[HSE12s] Rh4CoSi2 (R-3m), spins 120° spiral: net spin moment = 0.00 μB per atom
[BEEF-vdW] Co7Cu (Fm-3m), on the lattice of Pd7Cu: net spin moment = 1.63 μB per atom
[r²SCAN+rVV10] GeSeS (C2/m): net spin moment = 0.00 μB per atom
[r²SCAN+U] Co8SbO4(PO4)3F4 (P1) (remark: the magnetic order is undecided): net spin moment = 0.00 μB per atom